Compound & Space group & System & Method & Remark & E$_{f}$ [eV per atom] \\
\hline
rhombohedral HgGe$_{2}$S$_{2}$ & R$\bar{3}$m & - & r2SCAN+rVV10 & - & -0.18 \\
LaV$_{x}$Ti$_{1-x}$O$_{3}$ (x = 0.5) & Pnma & random alloy & r2SCAN+U & - & -3.44 \\
tetragonal Mg$_{3}$Y$_{2}$La & P4/mmm & - & rMS-RPBEl & - & -0.11 \\
Sr4In2Ga & R-3m & - & r2SCAN & - & -0.40 \\
tetragonal spinel lithium zinc niobate & - & - & PBE & - & -2.24 \\
CaLa4P5 & Immm & - & r2SCAN+rVV10 & - & -1.63 \\
cubic ordered CoAl$_{1.5}$Ga$_{0.5}$ & Pn$\bar{3}$m & - & WC & doubtful: it includes the strain energy of another functional's geometry & -0.27 \\
monoclinic Ni$_{2}$GaS$_{3}$ & Cc & - & r2SCAN & - & -0.57 \\
ScInS2 & P63/mmc & - & SCAN & doubtful: it includes the strain energy of another functional's geometry & -1.52 \\
tetragonal CaPt$_{4}$Sn$_{2}$ & P4$_{2}$/mnm & - & r2SCAN & - & -0.62 \\
monoclinic TlCdInI$_{2}$Br$_{4}$ & C2 & - & MACE-MPA-0 (machine-learned potential) & - & -0.93 \\
LaRuNAs & P4/nmm & - & PET-OMat-S (machine-learned potential) & - & -0.86 \\